First-principles data

Crystal  Symmetry  Theory  Remark  Sommerfeld coefficient γ [mJ/(mol K²)]
FeIr3  P63/mmc  PBEsol+DMFT  not the ground state  24.992